DFT-HSE06 gives Mn3TaO8 (P1) (remark: the magnetic order is undecided) a net magnetic moment of 2.00 μB/formula unit.